Calculated properties

At the r2SCAN+rVV10 level, triclinic Lu(NH₃)Br₃ in No. 2 shows a mean Bader charge (Lu) of 2.07 e, a mean Bader charge (N) of -1.26 e, a mean Bader charge (H) of 0.43 e and a mean Bader charge (Br) of -0.70 e. According to r2SCAN, BaLaInO4 in Pca21 has an electrons per atom (filled shells, In 5s) of 0.5, a band centre from the valence band top (filled shells, In 5s) of -4.78 eV, an electrons per atom (filled shells, In 5p) of 0.7, a band centre from the valence band top (filled shells, In 5p) of -2.74 eV, an electrons per atom (filled shells, O 2p) of 5.0 and a band centre from the valence band top (filled shells, O 2p) of -1.43 eV. At the r2SCAN level, trigonal Rb₃YSb₂O₆ in No. 164 shows a nearest neighbours (Sb–O) of 1.94 Å, a nearest neighbours (Y–O) of 2.27 Å and a nearest neighbours (Rb–O) of 3.01 Å. According to r2SCAN, PrRhSn in P-62m has a bulk modulus of 105 GPa. According to r2SCAN, monoclinic Y₃Si₂S₈At in No. 15 has an electrons per atom (filled shells, Y 4d) of 1.7, an electrons per atom (filled shells, Si 3p) of 2.2, an electrons per atom (filled shells, S 3p) of 4.7, a band centre from the valence band top (filled shells, S 3p) of -2.60 eV, an electrons per atom (filled shells, At 6p) of 5.2 and a band centre from the valence band top (filled shells, At 6p) of -1.00 eV. According to r2SCAN, tetragonal RhIrGaAl in No. 99 has a volume of 13.5 Å³ per atom. At the r2SCAN level, orthorhombic RuIr in No. 59 shows a states at the Fermi level of 0.84 per eV per atom. According to r2SCAN, hexagonal Nb₆MnGa₂ in No. 189 has a volume of 16.8 Å³ per atom. According to r2SCAN with spin–orbit coupling, tetragonal Ca₂Mg₂GeSi in No. 99 (remark: The undoped crystal's own electrons and holes change the coefficient by 10 μV/K or more up to 10¹⁸ per cm³ at 300 K, up to 10¹⁹ at 600 K and up to 10²⁰ at 900 K, and the second set's often at heavier doping and lower temperature too. Those values hang on the gap, and on giving electrons and holes the same relaxation time. r2SCAN usually makes a gap too narrow. HSE06 gives these bands a gap of 0.45 eV) has a undoped Seebeck coefficient (a, 300 K) of 94 μV/K, a undoped Seebeck coefficient (a, 600 K) of 120 μV/K, a undoped Seebeck coefficient (a, 900 K) of 107 μV/K, a undoped Seebeck coefficient (c, 300 K) of -674 μV/K, a undoped Seebeck coefficient (c, 600 K) of -470 μV/K and a undoped Seebeck coefficient (c, 900 K) of -393 μV/K. At the r2SCAN level, orthorhombic EuAuAl in No. 62 shows a largest spin moment within a sphere of 6.80 μB and a best other order less best altermagnet of -8.0 meV per magnetic atom. At the r2SCAN+rVV10 level, monoclinic MoO₂ (10-1) on a marcasite-type CuSe₂ (010) substrate shows a work of separation of 0.89 J/m², a shortest distance across of 1.98 Å and a contact potential of 0.88 eV. According to r2SCAN with HSE06 band edges, the point defect N_O in trigonal Ag₂₅Bi₃O₁₈ in No. 147 (Wyckoff position 6g (0.08, 0.17, 0.7), in equilibrium with the host's decomposition products) has a formation energy with Fermi level at valence band top (charge +1) of 3.16 eV and a formation energy with Fermi level at valence band top (charge -1) of 4.97 eV.